Computed values

Crystal, Symmetry, Theory, Result
B3AlN2Sb2, No. 156, PBEsol, cell volume (8 atoms) 106.0 Å³
rhombohedral B4C, No. 166, LDA, unit cell volume (hexagonal axes) 322.2 Å³; number of atoms in the cell 45